Calculated properties

Crystal, Space group, Method, Distance between the nearest hydrogen and oxygen atoms [Å], Distance between the nearest nitrogen and hydrogen atoms [Å], Distance between the nearest hydrogen and carbon atoms [Å], Distance between the nearest carbon and oxygen atoms [Å], Distance between the nearest hydrogen and iodine atoms [Å], Distance between the nearest lead and iodine atoms [Å]
C₃H₁₀I₃NO₃Pb, C2, r²SCAN+rVV10, 0.97, 1.03, 1.09, 1.22, 2.58, 3.21